Formula, Symmetry, Functional, Total moment μ_tot [μB per formula unit]
Pd8Ag2As, P4/mmm, r2SCAN, 0.00